Computed values

yttrium iron aluminum oxide (Y7FeAl24O48) [C2] (element: Fe) was studied in a learned potential, harmonic, on a structure that the potential relaxed and DFT didn't, where its lowest zone-center optical phonon frequency (MLIP, imaginary shown as negative) equals 82 cm^-1, its ω_max(Γ) (MLIP, no LO-TO splitting) equals 950 cm^-1, its lowest vibrational wavenumber among modes that double the unit cell (machine-learned force field, negative when imaginary) equals 64 cm^-1, its largest imaginary phonon frequency from a machine-learning potential (given as negative, 0 if none) equals 0 cm^-1, its highest phonon frequency from a machine-learned interatomic potential equals 950 cm^-1 and its average vibrational frequency calculated with a machine-learned force field equals 462 cm^-1.
titanium gold arsenide (Ti2Au5As2) [P21/m] was studied in PET-MAD, harmonic, on a structure that the potential relaxed and DFT didn't, where its lowest zone-center optical phonon frequency (MLIP, imaginary shown as negative) equals 10 cm^-1, its ω_max(Γ) (MLIP, no LO-TO splitting) equals 298 cm^-1, its lowest vibrational wavenumber among modes that double the unit cell (machine-learned force field, negative when imaginary) equals 5 cm^-1, its largest imaginary phonon frequency from a machine-learning potential (given as negative, 0 if none) equals 0 cm^-1, its highest phonon frequency from a machine-learned interatomic potential equals 299 cm^-1 and its average vibrational frequency calculated with a machine-learned force field equals 130 cm^-1.
Ba2SnGeO6 [P212121] was studied in PET-MAD, harmonic, on a structure that the potential relaxed and DFT didn't, where its lowest zone-center optical phonon frequency (MLIP, imaginary shown as negative) equals 32 cm^-1, its ω_max(Γ) (MLIP, no LO-TO splitting) equals 771 cm^-1, its lowest vibrational wavenumber among modes that double the unit cell (machine-learned force field, negative when imaginary) equals 17 cm^-1, its largest imaginary phonon frequency from a machine-learning potential (given as negative, 0 if none) equals 0 cm^-1, its highest phonon frequency from a machine-learned interatomic potential equals 785 cm^-1 and its average vibrational frequency calculated with a machine-learned force field equals 317 cm^-1.